Task: estimate the harmonic phonons in HSE06 (as a correction to r2SCAN's) result for CsCuSiS₄ (I4/mcm, no. 140) (element: Cu).
Answer: ratio of the lowest phonon gap's upper edge to its lower (1 if there is no gap) by HSE06 1.18, zero-point energy by HSE06 42.8 meV per atom, vibrational entropy at 298 K by HSE06 237.3 J/(mol K), harmonic heat capacity at 298 K by HSE06 151.9 J/(mol K), mean frequency of Cu's vibrations by HSE06 203 cm⁻¹ and mean force constant of Cu by HSE06 221 N/m

Q: What does harmonic phonons in HSE06 (as a correction to r2SCAN's) give for Y2ZrO5 (Pnma)?
A: The ratio of the lowest phonon gap's upper edge to its lower (1 if there is no gap) by HSE06 is 1, the zero-point energy by HSE06 is 64.0 meV per atom, the vibrational entropy at 298 K by HSE06 is 148.0 J/(mol K) and the harmonic heat capacity at 298 K by HSE06 is 156.0 J/(mol K).

Q: What does harmonic phonons in HSE06 (as a correction to r2SCAN's) give for Cu2O (Cmce) (element: Cu)?
A: The ratio of the lowest phonon gap's upper edge to its lower (1 if there is no gap) by HSE06 is 1.06, the zero-point energy by HSE06 is 47.7 meV per atom, the vibrational entropy at 298 K by HSE06 is 88.8 J/(mol K), the harmonic heat capacity at 298 K by HSE06 is 63.3 J/(mol K), the mean frequency of Cu's vibrations by HSE06 is 154 cm⁻¹ and the mean force constant of Cu by HSE06 is 142 N/m.
In experiments on Cu2O (Pn-3m), the heat capacity is 63.64 J/(mol K). In experiments on Cu2O (cuprite, Pn-3m), the standard entropy is 93.14 J/(mol K) (298 K).

Q: What does harmonic phonons in HSE06 (as a correction to r2SCAN's) give for Mg₂TeO₅ (Cmcm, no. 63) (element: O)?
A: The ratio of the lowest phonon gap's upper edge to its lower (1 if there is no gap) by HSE06 is 1.01, the zero-point energy by HSE06 is 75.7 meV per atom, the vibrational entropy at 298 K by HSE06 is 132.8 J/(mol K), the harmonic heat capacity at 298 K by HSE06 is 143.2 J/(mol K), the mean frequency of O's phonons by HSE06 is 471 cm⁻¹ and the mean force constant of O by HSE06 is 260 N/m.

Task: estimate the harmonic phonons in HSE06 (as a correction to r2SCAN's) result for Li₅AlH₂F₆ (P4₃32, no. 212).
Answer: ratio of the lowest phonon gap's upper edge to its lower (1 if there is no gap) by HSE06 1.2, zero-point energy by HSE06 79.6 meV per atom, vibrational entropy at 298 K by HSE06 228 J/(mol K) and harmonic heat capacity at 298 K by HSE06 249 J/(mol K)

Q: What does harmonic phonons in HSE06 (as a correction to r2SCAN's) give for CuZnGePN₄ (I4̄, no. 82)?
A: The ratio of the lowest phonon gap's upper edge to its lower (1 if there is no gap) by HSE06 is 1.11, the zero-point energy by HSE06 is 86.6 meV per atom, the vibrational entropy at 298 K by HSE06 is 130.4 J/(mol K) and the harmonic heat capacity at 298 K by HSE06 is 132.0 J/(mol K).

Task: estimate the harmonic phonons in HSE06 (as a correction to r2SCAN's, with PBEsol+U's Born charges) result for GaCrO₃ (R3̄, no. 148) (element: Ga).
Answer: ratio of the lowest phonon gap's upper edge to its lower (1 if there is no gap) by HSE06 1, zero-point energy by HSE06 76.5 meV per atom, vibrational entropy at 298 K by HSE06 73.5 J/(mol K), harmonic heat capacity at 298 K by HSE06 89.5 J/(mol K), mean frequency of Ga's vibrations by HSE06 235 cm⁻¹ and mean force constant of Ga by HSE06 277.8 N/m

Q: What does harmonic phonons in HSE06 (as a correction to r2SCAN's) give for BeTaBO₅ (P2₁/c, no. 14)?
A: The ratio of the lowest phonon gap's upper edge to its lower (1 if there is no gap) by HSE06 is 1.03, the zero-point energy by HSE06 is 106.8 meV per atom, the vibrational entropy at 298 K by HSE06 is 90.4 J/(mol K) and the harmonic heat capacity at 298 K by HSE06 is 112.8 J/(mol K).

Q: What does harmonic phonons in HSE06 (as a correction to r2SCAN's) give for SrIr2O4 (Pnma) (element: Sr)?
A: The ratio of the lowest phonon gap's upper edge to its lower (1 if there is no gap) by HSE06 is 1.13, the zero-point energy by HSE06 is 68.7 meV per atom, the vibrational entropy at 298 K by HSE06 is 130.9 J/(mol K), the harmonic heat capacity at 298 K by HSE06 is 130.9 J/(mol K), the mean frequency of Sr's vibrations by HSE06 is 164 cm⁻¹ and the mean force constant of Sr by HSE06 is 154 N/m.

Task: estimate the harmonic phonons in HSE06 (as a correction to r2SCAN's) result for Sc₂WO₆ (P321, no. 150) (element: O).
Answer: ratio of the lowest phonon gap's upper edge to its lower (1 if there is no gap) by HSE06 1.07, zero-point energy by HSE06 71.6 meV per atom, vibrational entropy at 298 K by HSE06 157.5 J/(mol K), harmonic heat capacity at 298 K by HSE06 166.5 J/(mol K), mean frequency of O's phonons by HSE06 459 cm⁻¹ and mean force constant of O by HSE06 232 N/m

Task: estimate the harmonic phonons in HSE06 (as a correction to r2SCAN's) result for PaNbO₅ (C2/m, no. 12) (element: O).
Answer: ratio of the lowest phonon gap's upper edge to its lower (1 if there is no gap) by HSE06 1, zero-point energy by HSE06 60.8 meV per atom, vibrational entropy at 298 K by HSE06 156.1 J/(mol K), harmonic heat capacity at 298 K by HSE06 138.6 J/(mol K), mean frequency of O's phonons by HSE06 374 cm⁻¹ and mean force constant of O by HSE06 182 N/m

Q: What does harmonic phonons in HSE06 (as a correction to r2SCAN's) give for BaSb₂B₂O₇ (R32, no. 155)?
A: The ratio of the lowest phonon gap's upper edge to its lower (1 if there is no gap) by HSE06 is 1.26, the zero-point energy by HSE06 is 85.1 meV per atom, the vibrational entropy at 298 K by HSE06 is 235 J/(mol K) and the harmonic heat capacity at 298 K by HSE06 is 198 J/(mol K).